Calculated properties

Crystal & Symmetry & Case & Method & Remark & Defect formation energy at mid-gap [eV] \\
\hline
Ba4O3 & P-43m & Ba vacancy, in the growth that favours it most & r2SCAN+rVV10 with HSE06 band edges & further charges may be stable & 2.16 \\
rhombohedral Cu$_{6}$Zn$_{3}$As$_{4}$S$_{12}$ & R3 & Al dopant on a Zn site, in the growth that favours it most & r2SCAN with HSE06 band edges & further charges may be stable & 0.99 \\
hexagonal WMoS$_{4}$ & P$\bar{6}$m2 & Nb dopant on a Mo site, in the growth that favours it most & r2SCAN+rVV10 with HSE06 band edges & - & -0.30 \\
pyrite-type ruthenium ditelluride & - & Se dopant on a Te site, in the growth that favours it most & r2SCAN with HSE06 band edges & - & 0.23 \\